We ran r2SCAN+rVV10 on C$_3$H$_9$ClSi in P2$_1$/m and found that its unit cell volume is 301.6 Å³, its number of formula units Z is 2 and its volume per atom is 10.77 Å³.

We ran GGA-PBE on tungsten mononitride in P6$_3$mc and found that its unit cell volume is 47.62 Å³ and its number of formula units Z is 2.

We ran GGA-PBEsol on Cs2AgScCl6 in P4/mmm and found that its unit cell volume (10 atoms) is 283.0 Å³.

When AgKO$_4$Zn$_3$ in Cm is calculated with GGA-PBEsol, the unit cell volume (Z = 2) is 239.5 Å³.

We ran r2SCAN+rVV10 on Bi$_3$Ca$_5$ in P6$_3$/mcm and found that its unit cell volume (Z = 2) is 512.5 Å³ and its volume per atom is 32.03 Å³.

When Al$_3$N$_2$P in P3m1 is calculated with LDA, the unit cell volume (Z = 1) is 77.39 Å³.

When tetragonal NiZn is calculated with r²SCAN, the unit cell volume is 23.14 Å³, the number of formula units Z is 1 and the volume per atom is 11.57 Å³.

When As$_4$Cd$_3$Cs$_4$Zn in I-42m is calculated with PET-OMAD-S (machine-learned potential), the unit cell volume is 713.7 Å³, the number of formula units Z is 2 and the volume per atom is 29.74 Å³.

We ran r²SCAN on Ca$_6$GaSn$_2$ in P-62m and found that its unit cell volume is 282.1 Å³ and its number of formula units Z is 1.

We ran PET-OMAD-S (machine-learned potential) on AsB$_5$Sb$_4$ in R3m and found that its unit cell volume (hexagonal axes) is 509.2 Å³ and its number of formula units Z is 3.

When inverse trirutile Mn$_2$O$_6$Te in P4$_2$/mnm is calculated with MACE-MPA-0 (machine-learned potential), the unit cell volume (18 atoms) is 208.4 Å³ and the volume per atom is 11.58 Å³.

We ran r2SCAN+rVV10 on Cs$_2$O$_5$Os in Fmm2 and found that its unit cell volume is 735.0 Å³ and its number of formula units Z is 4.

When Hf$_3$Li$_2$N$_4$ in R-3m is calculated with r²SCAN, the unit cell volume (hexagonal axes) is 287.0 Å³ and the number of formula units Z is 3.

We ran LDA on cobalt monosilicide in C2/m and found that its unit cell volume is 82.59 Å³, its number of atoms in the cell is 8 and its volume per atom is 10.32 Å³.

We ran r2SCAN+U on Ca$_3$O$_{12}$SrV$_4$ in Pm and found that its unit cell volume is 219.4 Å³, its number of atoms in the cell is 20 and its volume per atom is 10.97 Å³.

When Sr2HfZrO6 in Amm2 is calculated with SevenNet-0 (machine-learned potential), the unit cell volume (20 atoms) is 291.0 Å³.

We ran HISS on CaInLa$_2$N in P4/mmm and found that its unit cell volume is 130.7 Å³ and its number of formula units Z is 1.

When InGa4AlAs6 in P3m1 is calculated with GGA-PBEsol, the unit cell volume is 282.7 Å³ and the number of formula units Z is 1.

When BiSnSr in Cm is calculated with r2SCAN+rVV10, the unit cell volume (12 atoms) is 401.3 Å³.

We ran PET-OMAD-S (machine-learned potential) on CuNb$_3$ in Pm-3n and found that its unit cell volume (8 atoms) is 129.3 Å³ and its volume per atom is 16.16 Å³.

We ran r2SCAN+SOC on Y4InAl in P-6m2 and found that its unit cell volume is 165.3 Å³ and its number of formula units Z is 1.

We ran HSE on Hf$_2$MoN$_4$Ti in P2/m and found that its unit cell volume is 85.04 Å³, its number of atoms in the cell is 8 and its volume per atom is 10.63 Å³.

When Ca$_3$PbSe$_4$ in Imma is calculated with PET-OMat-S (machine-learned potential), the unit cell volume is 881.1 Å³ and the number of atoms in the cell is 32.

When Al$_2$CuTa in P4/mmm is calculated with LDA, the unit cell volume is 56.64 Å³, the number of formula units Z is 1 and the volume per atom is 14.16 Å³.